First-principles data

## La3SeS2 (P-3m1)
r²SCAN+rVV10 results
centroid of the occupied S 3p PDOS (EF = 0): -4.69 eV

## Sr2CaLaTe4 (strontium calcium lanthanum telluride) (P2/m)
r²SCAN+rVV10 results
centroid of the occupied Te 5p PDOS (EF = 0): -3.77 eV

## Ba2In2As3 (barium indium arsenide) (C2/m)
r²SCAN+rVV10 results
centroid of the occupied As 4s PDOS (EF = 0): -10.49 eV
occupation n_4p per As atom: 4.2
centroid of the occupied As 4p PDOS (EF = 0): -2.50 eV

## La3BiTe2 (lanthanum bismuth telluride) (Immm)
r²SCAN+rVV10 results
centroid of the occupied Bi 6p PDOS (EF = 0): -2.45 eV
occupation n_5s per Te atom: 1.6
centroid of the occupied Te 5s PDOS (EF = 0): -12.22 eV
occupation n_5p per Te atom: 4.4
centroid of the occupied Te 5p PDOS (EF = 0): -3.99 eV

## CeSeS (Immm)
DFT-r2SCAN results
centroid of the occupied S 3p PDOS (EF = 0): -2.72 eV

## Zr4Ti2C3S3 (C2/c)
DFT-r2SCAN results
centroid of the occupied S 3p PDOS (EF = 0): -5.08 eV

## Ag2As2Se5 (C2/m)
r²SCAN+rVV10 results
centroid of the occupied Se 4p PDOS (EF = 0): -3.01 eV

## La4Mn2As5 (lanthanum manganese arsenide) (P-3m1)
r²SCAN+rVV10 results
centroid of the occupied As 4s PDOS (EF = 0): -10.67 eV
occupation n_4p per As atom: 4.0
centroid of the occupied As 4p PDOS (EF = 0): -2.65 eV